First-principles data

K2Cd3SnP4 [Cm] by r²SCAN+rVV10 → energy above the convex hull 0.0 meV/atom, cohesive energy 2.71 eV per atom, N(EF) 0.03 per eV per atom, unenhanced Sommerfeld coefficient γ 0.7 mJ/(mol K²), ρ 4.28 g/cm³, formation energy per atom including spin-orbit coupling -0.364 eV per atom
La2Pt4Zn3Sn [P-4m2] by r2SCAN meta-GGA → energy above the convex hull 46 meV/atom, cohesive energy 4.71 eV per atom, N(EF) 0.57 per eV per atom, unenhanced Sommerfeld coefficient γ 13.4 mJ/(mol K²), ρ 11.35 g/cm³, formation energy per atom including spin-orbit coupling -0.866 eV per atom